Compound & Symmetry & Method & Result \\
\hline
ideal β-cristobalite germanium dioxide & #227 & rigid-ion Morse (force field) & cell volume (Z = 8) 499.2 Å³ \\
CdSe$_2$Sn & #123 & PET-OMat-S (machine-learned potential) & cell volume (4 atoms) 103.1 Å³ \\
LiNaS$_2$ & #156 & GGA-PBE & cell volume 158.6 Å³; number of formula units Z 2 \\
Br$_4$Cu$_2$Zn & #111 & GFN1-xTB (tight binding) & cell volume 189.1 Å³; number of atoms in the cell 7 \\
S$_{32}$Zr$_{23}$ & #1 & r²SCAN & cell volume (55 atoms) 1115 Å³ \\
BaKP & #216 & CAM-B3LYP & cell volume 451.0 Å³; number of formula units Z 4 \\
Sb & Im-3m & r2SCAN+rVV10 & cell volume (2 atoms) 53.02 Å³ \\
Ag$_2$As$_2$GaNbO$_{10}$ & #33 & r2SCAN+rVV10 & cell volume 871.7 Å³; number of atoms in the cell 64 \\
Al$_4$CoLa & #51 & r²SCAN & cell volume (Z = 2) 217.1 Å³; volume per atom 18.09 Å³ \\
K$_3$NbSe$_4$ & #36 & GGA-PBE & cell volume (Z = 4) 1090 Å³ \\
S$_{35}$TcW$_{18}$ & #156 & r2SCAN+rVV10 & cell volume 968.8 Å³; number of formula units Z 1 \\
Ag$_5$Au$_3$Ca$_2$In$_4$Mg$_2$ & #8 & GGA-PBEsol & cell volume (Z = 2) 627.3 Å³ \\